Computed values

HSE06 with spin-orbit coupling, on the junction's k-mesh predicts that GaInCuAgTe4 (space group I-4) has a calculated SOC-included band gap of the junction's host crystal of 0.81 eV.